First-principles data

LiSr4B3N6 (space group Im-3m) by DFT (PBEsol) → magnetic moment per formula unit 0.00 μB
LaO7TaY2 (space group Cmcm, orthorhombic) by HSE06 hybrid DFT → net moment per formula unit 0.00 μB
GeMnSc (space group P4/nmm, tetragonal) by r2SCAN meta-GGA (remark: other calculations of this phase find no net moment) → net magnetic moment 2.46 μB per formula unit
Ca16HfO48Zr15 (space group P-1, triclinic) by r²SCAN0 → net magnetic moment 0.00 μB per formula unit
Ni5Ge (space group Cmmm) by HSE06 hybrid DFT → net magnetic moment 3.46 μB per formula unit
K4Mg3Rb2Se6Si3Te6 (space group P-421m, tetragonal) by r²SCAN+rVV10 → magnetic moment 0.00 μB/formula unit
CoMn2O6 (space group C2/m, monoclinic) by rVV10 (remark: not the ground state) → total spin moment 6.54 μB/formula unit
CdNa4P2 (space group P21/m, monoclinic) by r²SCAN+rVV10 → magnetic moment 0.00 μB/formula unit
spinel CdCr2Se4 (space group Fd-3m, cubic) by r2SCAN meta-GGA → total magnetic moment per formula unit 6.00 μB
Pb4S5Si (space group P1, triclinic) by r2SCAN meta-GGA → total spin moment per formula unit 0.00 μB
LiGaAl2As2Se2 (space group P-4m2) by r²SCAN+rVV10 → total magnetic moment 0.00 μB/formula unit
RuIr2Si2 (space group P-3m1) by r2SCAN meta-GGA → magnetic moment 0.00 μB per formula unit
MnO4Ru (space group Cmmm, orthorhombic) by DFT (PBE) (remark: doubtful) → magnetic moment 1.30 μB/formula unit
Al3RuSi2Zr3 (space group P-62m, hexagonal) by r2SCAN meta-GGA → total magnetic moment 0.29 μB per formula unit
FeMnNi5Pt (space group Immm, orthorhombic) by DFT (PBEsol) (remark: another spin order may be lower) → total magnetic moment 9.61 μB/formula unit
BiFGe24O71Si11 (space group P1, triclinic) by r2SCAN meta-GGA → magnetic moment per formula unit 0.00 μB
Al6Hg4Te13 (space group I-43m, cubic) by r²SCAN+rVV10 → net magnetic moment 0.00 μB per formula unit
Ge3MoO12W2 (space group C2/m, monoclinic) by r²SCAN+rVV10 → magnetic moment 0.00 μB per formula unit
Bi2FeLaO6 (space group R3, rhombohedral) by PBE0 (remark: another spin order may be lower) → net magnetic moment 5.0 μB/formula unit
Be3Na2RbSb3 (space group P-62m, hexagonal) by HSEsol → net moment 0.00 μB/formula unit
CaF6Fe (space group R-3, rhombohedral) by PBEsol+SOC (remark: another spin order may be lower) → net magnetic moment 2.00 μB/formula unit
Ni5ZnGa2 (space group Cmmm) by r2SCAN meta-GGA → magnetic moment 0.00 μB/formula unit
Bi2Ca6Rh (space group P-62m, hexagonal) by r²SCAN+rVV10 → magnetic moment per formula unit 1.76 μB
Cl3CsLi2 (space group I4/mmm, tetragonal) by r²SCAN+rVV10 → net magnetic moment 0.00 μB per formula unit